Q: What does DFT-r2SCAN give for a (110) slab of Zr₃TiO (space group Pm3̄m) (outermost layer 2 Zr, subsurface ZrTiO and, on the other side, outermost layer ZrTiO, subsurface 2 Zr)?
A: The average surface formation energy is 2.05 J/m² and the mean tensile surface stress τ (in-plane average) is 1.8 N/m.